Calculations on BaBO<sub>3</sub> (space group Pnma) with r²SCAN yield a volume of the unit cell (Z = 4) of 317.0 Å³.
With r2SCAN+rVV10, we obtain for Sn<sub>2</sub>Cs<sub>2</sub>S<sub>3</sub> (space group C2/c) a volume of the unit cell (Z = 4) of 1039 Å³.
Calculations on CrMn<sub>2</sub>F<sub>6</sub> (space group P4<sub>2</sub>/mnm) with r2SCAN+U yield a volume of the unit cell (Z = 2) of 239.8 Å³.
Calculations on AlPt<sub>4</sub>Ba (space group F-43m) with r2SCAN+SOC yield a volume of the unit cell of 459.6 Å³ and a number of atoms in the cell of 24.
Calculations on Cu14AuSn (space group Amm2) with r²SCAN yield a volume of the unit cell of 402.9 Å³ and a number of formula units Z of 2.
Calculations on Ca<sub>2</sub>SrPSb (space group P4mm) with HSE06 yield a volume of the unit cell (Z = 1) of 175.1 Å³ and a volume per atom of 35.02 Å³.
Calculations on HfSnTe4 (space group Imma) with PBEsol yield a volume of the unit cell of 748.3 Å³ and a number of formula units Z of 4.
Calculations on Ga<sub>3</sub>InPSb<sub>3</sub> (space group Amm2) with r²SCAN yield a volume of the unit cell (16 atoms) of 448.0 Å³ and a volume per atom of 28.00 Å³.
Calculations on VNbF<sub>6</sub> (space group I4/mmm) with CHGNet 0.3.0 (machine-learned potential) yield a volume of the unit cell (16 atoms) of 273.7 Å³ and a volume per atom of 17.11 Å³.
Calculations on Sn<sub>2</sub>TiHf<sub>3</sub>B<sub>4</sub> (space group P3m1) with PBEsol yield a volume of the unit cell of 138.8 Å³ and a number of atoms in the cell of 10.
Calculations on Zn<sub>3</sub>Ca<sub>3</sub>B<sub>2</sub>N<sub>6</sub> (space group I4mm) with MACE-MPA-0 (machine-learned potential) yield a volume of the unit cell of 367.7 Å³, a number of atoms in the cell of 28 and a volume per atom of 13.13 Å³.
With PET-OMat-S (machine-learned potential), we obtain for TaTi (space group P2<sub>1</sub>/m) a volume of the unit cell of 71.16 Å³ and a number of formula units Z of 2.
Calculations on ZnCdSeTe (space group P3m1) with HSE06 yield a volume of the unit cell of 232.0 Å³, a number of atoms in the cell of 8 and a volume per atom of 29.01 Å³.
With PBEsol, we obtain for Ga2NAs (space group P-4m2) a volume of the unit cell (Z = 1) of 65.52 Å³.
With r²SCAN, we obtain for GeHf<sub>3</sub>O<sub>8</sub> (space group P312) a volume of the unit cell (Z = 2) of 639.9 Å³ and a volume per atom of 26.66 Å³.
With PET-OMat-S (machine-learned potential), we obtain for AlGaAs<sub>2</sub> (space group Pmn2<sub>1</sub>) a volume of the unit cell of 189.3 Å³ and a number of formula units Z of 2.
Calculations on CrMgN<sub>2</sub> (space group R-3m) with r²SCAN yield a volume of the unit cell (hexagonal axes) of 110.3 Å³ and a number of atoms in the cell of 12.
With PET-MAD-S 1.6 (machine-learned potential), we obtain for NbNaO<sub>3</sub> (space group R3c) a volume of the unit cell (hexagonal axes, Z = 6) of 358.1 Å³.
With PBE, we obtain for Ga<sub>7</sub>P<sub>2</sub>As<sub>5</sub> (space group R3m) a volume of the unit cell (hexagonal axes, Z = 3) of 961.0 Å³.
Calculations on CuSrBaAsO (space group Cm) with r2SCAN+D4 yield a volume of the unit cell of 906.4 Å³, a number of atoms in the cell of 40 and a volume per atom of 22.66 Å³.
Calculations on ReMoSe<sub>4</sub> (space group P-6m2) with rev-vdW-DF2 yield a volume of the unit cell of 121.6 Å³, a number of atoms in the cell of 6 and a volume per atom of 20.26 Å³.
With optB88-vdW, we obtain for CoCuAl2 (space group Pmc21) a volume of the unit cell of 101.8 Å³ and a number of formula units Z of 2.
Calculations on Lu<sub>2</sub>K<sub>3</sub>As<sub>3</sub> (space group P2<sub>1</sub>/m) with r2SCAN+rVV10 yield a volume of the unit cell (16 atoms) of 540.0 Å³.
With r2SCAN+rVV10, we obtain for Hg4TeSe3 (space group I-42m) a volume of the unit cell of 485.8 Å³, a number of atoms in the cell of 16 and a volume per atom of 30.36 Å³.
Calculations on SnSi3 (space group Cmcm) with GFN1-xTB (tight binding) yield a volume of the unit cell of 381.4 Å³ and a number of atoms in the cell of 16.
Calculations on Ni<sub>4</sub>CdO<sub>8</sub> (space group R-3m) with r2SCAN+U yield a volume of the unit cell (hexagonal axes, 39 atoms) of 455.5 Å³.
Calculations on Sn<sub>5</sub>MgTe<sub>6</sub> (space group C2/m) with PBEsol yield a volume of the unit cell of 728.0 Å³ and a number of atoms in the cell of 24.
With r2SCAN+rVV10, we obtain for AlYC (space group Cmcm) a volume of the unit cell of 195.2 Å³ and a number of formula units Z of 4.
Calculations on Na<sub>2</sub>TeO<sub>4</sub> (space group I4/mmm) with r²SCAN yield a volume of the unit cell of 179.9 Å³, a number of formula units Z of 2 and a volume per atom of 12.85 Å³.
With PBEsol, we obtain for Pd<sub>2</sub>Ge<sub>3</sub> (space group P6<sub>3</sub>/mmc) a volume of the unit cell of 173.2 Å³, a number of formula units Z of 2 and a volume per atom of 17.32 Å³.
With r²SCAN, we obtain for GaCr<sub>2</sub>C (space group C2/m) a volume of the unit cell (8 atoms) of 94.16 Å³.
With PBEsol, we obtain for Ni<sub>2</sub>PtPdGe<sub>2</sub> (space group P4mm) a volume of the unit cell of 80.10 Å³, a number of formula units Z of 1 and a volume per atom of 13.35 Å³.